DFT results

tetragonal Al2CuIrNi2Ti2 (space group P-4m2) / r²SCAN / E above hull 27 meV atom⁻¹ / cohesive energy 5.27 eV per atom / D(EF) 0.59 per eV per atom / Sommerfeld constant without mass enhancement 11.20 mJ/(mol K²) / density ρ 8.20 g/cm³ / heat of formation with spin-orbit effects included -0.653 eV per atom
hexagonal V4C2SbAs (space group P-6m2) / r²SCAN / E above hull 84 meV atom⁻¹ / cohesive energy 5.40 eV per atom / D(EF) 0.40 per eV per atom / Sommerfeld constant without mass enhancement 7.60 mJ/(mol K²) / density ρ 6.95 g/cm³ / heat of formation with spin-orbit effects included -0.487 eV per atom
YRh2B2 (space group Fddd) / r²SCAN / E above hull 24 meV atom⁻¹ / cohesive energy 6.24 eV per atom / D(EF) 0.39 per eV per atom / Sommerfeld constant without mass enhancement 4.60 mJ/(mol K²) / density ρ 7.37 g/cm³
VFe2Al5 (space group I4/mmm) / r²SCAN / E above hull 48 meV atom⁻¹ / cohesive energy 4.24 eV per atom / D(EF) 0.37 per eV per atom / Sommerfeld constant without mass enhancement 7.04 mJ/(mol K²) / density ρ 4.54 g/cm³
hexagonal Mn3ZnN2 (space group P63/mmc) / r²SCAN / E above hull 38 meV atom⁻¹ / cohesive energy 3.90 eV per atom / D(EF) 0.31 per eV per atom / Sommerfeld constant without mass enhancement 4.38 mJ/(mol K²) / density ρ 6.49 g/cm³
tetragonal Ga3Pt4Y2Si (space group P-4m2) / r²SCAN / E above hull 33 meV atom⁻¹ / cohesive energy 5.48 eV per atom / D(EF) 0.29 per eV per atom / Sommerfeld constant without mass enhancement 6.9 mJ/(mol K²) / density ρ 11.04 g/cm³ / heat of formation with spin-orbit effects included -1.048 eV per atom
Hg3TeSe2 (space group Cc) / r2SCAN+rVV10 / E above hull 21 meV atom⁻¹ / cohesive energy 1.89 eV per atom / D(EF) 0.006 per eV per atom / Sommerfeld constant without mass enhancement 0.090 mJ/(mol K²) / density ρ 7.97 g/cm³ / heat of formation with spin-orbit effects included -0.216 eV per atom
orthorhombic Rh13Fe3 (space group Amm2) / r²SCAN / E above hull 32 meV atom⁻¹ / cohesive energy 5.36 eV per atom / D(EF) 1.03 per eV per atom / Sommerfeld constant without mass enhancement 39.0 mJ/(mol K²) / density ρ 11.54 g/cm³